Simulation summary

Within r²SCAN, half-Heusler VCoSn [F-43m] is found to have a magnetic moment per formula unit of 0.00 μB. Within r2SCAN+rVV10, monoclinic HgNa2SiTe4 [C2] is found to have a total magnetic moment of 0.00 μB per formula unit.